| formula | space group | method | calculated band gap of the monolayer [eV] |
|---|---|---|---|
| HgPuO2(TeO3)2 | C2/m, no. 12 | hybrid DFT (HSE06) | 3.13 |
| Pd2Se3 | Cmcm | hybrid DFT (HSE06) | 1.31 |